Ga2Y2GeSi (Amm2) / DFT (r2SCAN) / imaginary part of the interband dielectric function at 0.5 eV 43 / imaginary part of the interband dielectric function at 0.75 eV 45 / imaginary part of the interband dielectric function at 1 eV 31 / imaginary part of the interband dielectric function at 1.25 eV 25 / imaginary part of the interband dielectric function at 1.5 eV 26 / imaginary part of the interband dielectric function at 2 eV 26
Ti5Os4Be intermetallic (P4/mmm) / DFT (r2SCAN) / mean Bader charge on titanium atoms 1.43 e / mean Bader charge on osmium atoms -1.67 e / mean Bader charge on beryllium atoms -0.45 e
Sr2Pd4AuSb3 (strontium palladium gold antimonide) (P-4m2) / DFT (r2SCAN) / Drude plasma energy ħΩ_p 4.35 eV / square root of the mean-square Fermi velocity 6.17 ×10⁵ m/s / ρλ 16.7 ×10⁻¹⁶ Ω m² / smallest intraband plasma frequency 3.47 eV / largest principal value of ωp 4.73 eV / ρλ product along the best axis 14.0 ×10⁻¹⁶ Ω m²
C2H8NNaO6P2 (P-1), p-type transport / r²SCAN + SOC / thermopower at 600 K for a doping level of 1e+18 cm⁻³ 723 μV/K / thermopower at 600 K for a doping level of 1e+19 cm⁻³ 525 μV/K / thermopower at 600 K for a doping level of 1e+20 cm⁻³ 327 μV/K / thermopower at 600 K for a doping level of 1e+21 cm⁻³ 135 μV/K
dysprosium ferrite (Pnma) / r²SCAN+U / mean Bader charge on dysprosium atoms 2.20 e / mean Bader charge on iron atoms 1.89 e / mean Bader charge on oxygen atoms -1.36 e
WAlSi (tungsten aluminum silicide) (Fdd2) / DFT (r2SCAN) / Drude plasma energy ħΩ_p 3.56 eV / square root of the mean-square Fermi velocity 4.07 ×10⁵ m/s / ρλ 16.4 ×10⁻¹⁶ Ω m² / smallest intraband plasma frequency 3.21 eV / largest principal value of ωp 3.77 eV / ρλ product along the best axis 14.5 ×10⁻¹⁶ Ω m²
LuCuO3 (lutetium copper oxide) (Pnma), V_O^0, under oxygen-rich conditions, 8d position at fractional coordinates 0.15, 0.55, 0.7 / DFT (r2SCAN) / unrelaxed E_form 2.71 eV / total magnetic moment change ΔM 0.1 Bohr magnetons
Ba2IrSi (P-3m1) / DFT (r2SCAN) / Ir–Si nearest-neighbor distance 2.31 Å / Ba–Ir nearest-neighbor distance 3.37 Å
BiSc4Sb2As (P2/m) / DFT (r2SCAN) / mean atomic volume 24.6 Å^3/atom
MgHg2CdSe4 (magnesium mercury cadmium selenide) (I-42m), p-type transport / r²SCAN + SOC (remark: The undoped crystal's own electrons and holes change the coefficient by 10 μV/K or more up to 10¹⁸ per cm³ at 600 K and up to 10¹⁹ at 900 K, and the second set's often at heavier doping and lower temperature too. Those values, of which some even have their sign reversed, hang on the gap, and on giving electrons and holes the same relaxation time. r2SCAN usually makes a gap too narrow. HSE06 gives these bands a gap of 1.03 eV) / thermopower at 600 K for a doping level of 1e+18 cm⁻³ 604 μV/K / thermopower at 600 K for a doping level of 1e+19 cm⁻³ 430 μV/K / thermopower at 600 K for a doping level of 1e+20 cm⁻³ 242 μV/K / thermopower at 600 K for a doping level of 1e+21 cm⁻³ 104 μV/K
CuBa2O2Cl (R-3m), V_Ba^0, at the Ba-rich extreme / DFT (r2SCAN) / unrelaxed E_form 7.72 eV / total magnetic moment change ΔM 2 Bohr magnetons
MgBeGe2As4 (I-4) / hybrid DFT (HSE06) / theoretical electronic band gap 1.30 eV